[r2SCAN] MnB4 in Immm: electrons per atom (filled shells, Mn 3d) = 5.9, band centre from the Fermi level (filled shells, Mn 3d) = -3.15 eV, electrons per atom (filled shells, B 2p) = 2.4, band centre from the Fermi level (filled shells, B 2p) = -6.04 eV
[r2SCAN] TlCu6O8I in Fm-3m: electrons per atom (filled shells, Tl 6s) = 0.8, band centre from the Fermi level (filled shells, Tl 6s) = -6.03 eV, electrons per atom (filled shells, Tl 6p) = 0.7, band centre from the Fermi level (filled shells, Tl 6p) = -4.44 eV, electrons per atom (filled shells, Cu 3d) = 9.2, band centre from the Fermi level (filled shells, Cu 3d) = -3.10 eV
[r2SCAN] LaY2Pd2AgIn3 in Amm2: electrons per atom (filled shells, La 5d) = 2.2, band centre from the Fermi level (filled shells, La 5d) = -2.21 eV, electrons per atom (filled shells, La 4f) = 0.2, band centre from the Fermi level (filled shells, La 4f) = -1.70 eV, electrons per atom (filled shells, Y 4d) = 2.0, band centre from the Fermi level (filled shells, Y 4d) = -2.12 eV
[r2SCAN] ScV6Ge6 in P6/mmm: electrons per atom (filled shells, Ge 4p) = 3.0, band centre from the Fermi level (filled shells, Ge 4p) = -3.14 eV
[r2SCAN] GdOF in R-3m: electrons per atom (filled shells, F 2p) = 5.6, band centre from the valence band top (filled shells, F 2p) = -3.91 eV
[r2SCAN] HfPd5In2 in I4/mmm: electrons per atom (filled shells, In 5p) = 2.2, band centre from the Fermi level (filled shells, In 5p) = -4.05 eV
[r2SCAN] Zr2ZnB2 in Cmmm: electrons per atom (filled shells, Zr 4d) = 3.2, band centre from the Fermi level (filled shells, Zr 4d) = -2.26 eV, electrons per atom (filled shells, Zn 3d) = 9.9, band centre from the Fermi level (filled shells, Zn 3d) = -7.19 eV, electrons per atom (filled shells, B 2p) = 2.6, band centre from the Fermi level (filled shells, B 2p) = -3.59 eV
[r2SCAN] CoRhSn4 in C2/c: electrons per atom (filled shells, Co 3d) = 8.0, band centre from the Fermi level (filled shells, Co 3d) = -1.71 eV, electrons per atom (filled shells, Rh 4d) = 8.4, band centre from the Fermi level (filled shells, Rh 4d) = -2.87 eV, electrons per atom (filled shells, Sn 5s) = 1.5, band centre from the Fermi level (filled shells, Sn 5s) = -7.16 eV
[r²SCAN+rVV10] Rb5SrNbAs4 in Cc: electrons per atom (filled shells, Rb 4p) = 6.0, band centre from the valence band top (filled shells, Rb 4p) = -11.84 eV, electrons per atom (filled shells, Nb 4d) = 4.1, electrons per atom (filled shells, As 4s) = 1.7, band centre from the valence band top (filled shells, As 4s) = -9.19 eV, electrons per atom (filled shells, As 4p) = 4.4
[r²SCAN+rVV10] LiTlBaCl4 in P21/m: electrons per atom (filled shells, Tl 6s) = 2.0, band centre from the valence band top (filled shells, Tl 6s) = -2.64 eV, electrons per atom (filled shells, Tl 6p) = 0.7, electrons per atom (filled shells, Ba 5p) = 6.0, band centre from the valence band top (filled shells, Ba 5p) = -10.79 eV, electrons per atom (filled shells, Cl 3p) = 5.7
[r2SCAN] AgSb(PO4)2 in P-3: electrons per atom (filled shells, Ag 4d) = 10, band centre from the valence band top (filled shells, Ag 4d) = -0.85 eV, electrons per atom (filled shells, Sb 5s) = 0.7, band centre from the valence band top (filled shells, Sb 5s) = -11.00 eV, electrons per atom (filled shells, Sb 5p) = 1.1, band centre from the valence band top (filled shells, Sb 5p) = -7.78 eV
[r²SCAN+rVV10] C8H18N2NiO6 in P21: electrons per atom (filled shells, C 2p) = 2.6, band centre from the valence band top (filled shells, C 2p) = -5.70 eV, electrons per atom (filled shells, O 2p) = 4.8, band centre from the valence band top (filled shells, O 2p) = -4.35 eV
[r2SCAN] Ba6Ru2ON6 in R-3: electrons per atom (filled shells, Ba 5p) = 5.9, band centre from the Fermi level (filled shells, Ba 5p) = -13.19 eV, electrons per atom (filled shells, Ru 4d) = 6.1, band centre from the Fermi level (filled shells, Ru 4d) = -3.91 eV, electrons per atom (filled shells, O 2p) = 5.3, band centre from the Fermi level (filled shells, O 2p) = -3.25 eV
[r2SCAN] RbPtSi in Cmce: electrons per atom (filled shells, Rb 4p) = 6.0, band centre from the Fermi level (filled shells, Rb 4p) = -12.01 eV, electrons per atom (filled shells, Pt 5d) = 9.1, band centre from the Fermi level (filled shells, Pt 5d) = -3.67 eV, electrons per atom (filled shells, Si 3p) = 3.0, band centre from the Fermi level (filled shells, Si 3p) = -2.81 eV
[r2SCAN] Pd8ZnSi2 in C2/m: electrons per atom (filled shells, Pd 4d) = 9.4, band centre from the Fermi level (filled shells, Pd 4d) = -3.08 eV, electrons per atom (filled shells, Zn 3d) = 10, band centre from the Fermi level (filled shells, Zn 3d) = -7.06 eV, electrons per atom (filled shells, Si 3p) = 2.6, band centre from the Fermi level (filled shells, Si 3p) = -4.75 eV
[r²SCAN+rVV10] RbTlBeCl4 in P21/m: electrons per atom (filled shells, Rb 4p) = 6.0, band centre from the valence band top (filled shells, Rb 4p) = -8.56 eV, electrons per atom (filled shells, Tl 6s) = 1.9, band centre from the valence band top (filled shells, Tl 6s) = -2.54 eV, electrons per atom (filled shells, Tl 6p) = 0.7, electrons per atom (filled shells, Cl 3p) = 5.5
[r²SCAN+rVV10] La2SiCl2 in P-3m1: electrons per atom (filled shells, La 5d) = 1.7, band centre from the valence band top (filled shells, La 5d) = -2.35 eV, electrons per atom (filled shells, La 4f) = 0.2, band centre from the valence band top (filled shells, La 4f) = -1.50 eV, electrons per atom (filled shells, Si 3p) = 3.2, band centre from the valence band top (filled shells, Si 3p) = -0.59 eV
[r2SCAN] Ru2SnP in Pmmn: electrons per atom (filled shells, P 3p) = 3.2, band centre from the Fermi level (filled shells, P 3p) = -5.38 eV
[r²SCAN+rVV10] C22H12S2 in P21: electrons per atom (filled shells, C 2p) = 3.1, electrons per atom (filled shells, H 1s) = 0.7, band centre from the valence band top (filled shells, H 1s) = -6.71 eV, electrons per atom (filled shells, S 3p) = 3.9, band centre from the valence band top (filled shells, S 3p) = -4.41 eV
[r2SCAN] La3RuGe in Pm: electrons per atom (filled shells, Ge 4s) = 1.4, band centre from the Fermi level (filled shells, Ge 4s) = -7.96 eV, electrons per atom (filled shells, Ge 4p) = 3.0, band centre from the Fermi level (filled shells, Ge 4p) = -1.77 eV
[r2SCAN] AgNO3 in R3m: electrons per atom (filled shells, Ag 4d) = 9.9, band centre from the valence band top (filled shells, Ag 4d) = -1.29 eV, electrons per atom (filled shells, N 2p) = 1.8, band centre from the valence band top (filled shells, N 2p) = -8.54 eV, electrons per atom (filled shells, O 2p) = 4.5, band centre from the valence band top (filled shells, O 2p) = -4.07 eV
[r²SCAN+rVV10] AmCl4 in P-1: electrons per atom (filled shells, Am 6d) = 1.7, electrons per atom (filled shells, Am 5f) = 6.2, band centre from the valence band top (filled shells, Am 5f) = -0.84 eV, electrons per atom (filled shells, Cl 3p) = 5.2, band centre from the valence band top (filled shells, Cl 3p) = -2.84 eV
[r2SCAN] Li2NpSnSe4 in P2/m: electrons per atom (filled shells, Se 4p) = 4.7, band centre from the valence band top (filled shells, Se 4p) = -2.89 eV
[r2SCAN] Sr2PbPtO6 in P21/c: electrons per atom (filled shells, O 2p) = 5.0, band centre from the valence band top (filled shells, O 2p) = -2.83 eV